[hybrid DFT (HSE06)] AlW₂ (I4/mcm): lowest optical-branch frequency at the BZ center (negative for an imaginary mode) = 97.26 cm^-1